Simulation summary

At the HSE06 hybrid DFT level, the lead cadmium sulfide Pb₂CdS₃ in Immm ((001) biaxial strain, ε = +3%) shows a lowest zone-center optical phonon frequency (negative if imaginary) of -86.20 1/cm.
According to HISS+SOC, PoO₂ in Fm3̄m ((001) biaxial strain, ε = +3%) has a lowest zone-center optical phonon frequency (negative if imaginary) of -200.3 1/cm.
At the MACE-MPA-0 (machine-learned potential) level, intermetallic TaMo₈ in I4/mmm (pressure: 1.5 GPa) shows a lowest zone-center optical phonon frequency (negative if imaginary) of 127.7 1/cm.
According to PET-OMat-S+D3(BJ) (machine-learned potential), GeTe₂ in Fdd2 has a lowest zone-center optical phonon frequency (negative if imaginary) of 15.60 1/cm.
At the DFT (PBEsol) level, the beryllium zinc telluride BeZnTe₂ in P4̄m2 (+1.5% [001] uniaxial strain, lateral dimensions fixed) shows a lowest zone-center optical phonon frequency (negative if imaginary) of 72.50 1/cm, a mean electronic dielectric constant ε_∞ of 8.315 and an orientationally averaged refractive index in the long-wavelength limit of 2.884.
According to DFT (PBEsol), the barium platinum hydride Ba₂PtH₄ in I4/mmm has a lowest zone-center optical phonon frequency (negative if imaginary) of 61.91 1/cm, a mean electronic dielectric constant ε_∞ of 7.372 and an orientationally averaged refractive index in the long-wavelength limit of 2.715.
According to DFT (PBEsol), the strontium lead hafnium oxide SrPbHf₂O₆ in Imm2 (uniaxially strained by +2% along [001]) has a lowest zone-center optical phonon frequency (negative if imaginary) of 43.00 1/cm, a mean electronic dielectric constant ε_∞ of 5.414 and an orientationally averaged refractive index in the long-wavelength limit of 2.327.
According to DFT (PBEsol), the barium tin sulfide Ba₃SnS₄ in Pmm2 (pressure: 2 GPa) has a lowest zone-center optical phonon frequency (negative if imaginary) of 40.95 1/cm.
At the HSE06 hybrid DFT level, Sc₄As₃S in Cmmm ((001) biaxial strain, ε = -2%) shows a lowest zone-center optical phonon frequency (negative if imaginary) of 116.0 1/cm.
At the r²SCAN+D3(BJ) level, PtSeTe in P3̄m1 (uniaxially strained by -1.5% along [11̄00]) shows a lowest zone-center optical phonon frequency (negative if imaginary) of 35.22 1/cm.
At the DFT (PBEsol) level, In₂Al₂PAs₃ in P3m1 ((101̄0) biaxial strain, ε = -2.4%) shows a lowest zone-center optical phonon frequency (negative if imaginary) of 36.26 1/cm.
According to HISS, SiO₂ in C2 ((010) biaxial strain, ε = -1.6%) has a lowest zone-center optical phonon frequency (negative if imaginary) of 34.89 1/cm.
At the SevenNet-l3i5 (machine-learned potential) level, intermetallic Ag₄Al in I4/m shows a lowest zone-center optical phonon frequency (negative if imaginary) of 66.49 1/cm.
According to MACE-MPA-0 (machine-learned potential), As₂O₂Se in I4/mmm has a lowest zone-center optical phonon frequency (negative if imaginary) of -127.7 1/cm.
According to r2SCAN meta-GGA, NiAs-type AuSn (uniaxially strained by +1% along [11̄00]) has a lowest zone-center optical phonon frequency (negative if imaginary) of 47.95 1/cm.
According to DFT (PBEsol), HfTi₅C₃N₃ in P4mm has a lowest zone-center optical phonon frequency (negative if imaginary) of 113.3 1/cm, a phonon-limited in-plane resistivity ρ_ab at 300 K of 25.03 uOhm cm, a phonon-limited electrical resistivity ρ_c at 300 K of 18.00 uOhm cm, an e-ph coupling constant of 0.585 and an electron mean free path at 300 K of 4.934 nm.
According to HSE06 hybrid DFT, the barium manganese tungsten oxide BaMnWO₆ in P312 (uniaxially strained by +1% along [112̄0]) has a lowest zone-center optical phonon frequency (negative if imaginary) of 72.53 1/cm.
According to MACE-MPA-0 (machine-learned potential), intermetallic MoPt in P4/mmm has a lowest zone-center optical phonon frequency (negative if imaginary) of 117.2 1/cm.
At the PBEsol+D3(BJ) level, AsSI in P2₁/m shows a lowest zone-center optical phonon frequency (negative if imaginary) of 70.82 1/cm.
According to MACE-MPA-0 (machine-learned potential), the zirconium zinc silicide Zr₂ZnSi in P4/mmm has a lowest zone-center optical phonon frequency (negative if imaginary) of 89.89 1/cm.
At the PET-OMat-S (machine-learned potential) level, the barium telluride BaTe₃ in C2/m shows a lowest zone-center optical phonon frequency (negative if imaginary) of 34.88 1/cm.
At the DFT (PBEsol) level, the copper manganese selenide Cu₄MnSe₄ in I4̄2m (pressure: 4 GPa) shows a lowest zone-center optical phonon frequency (negative if imaginary) of 58.10 1/cm.
According to MACE-MPA-0 (machine-learned potential), the gallium aluminum nitride Ga₃AlN₄ in Cm has a lowest zone-center optical phonon frequency (negative if imaginary) of 85.46 1/cm.
According to DFT (PBEsol), CdY2Ag in P4/mmm (on the lattice of MgY2Ag) has a lowest zone-center optical phonon frequency (negative if imaginary) of 75.00 1/cm.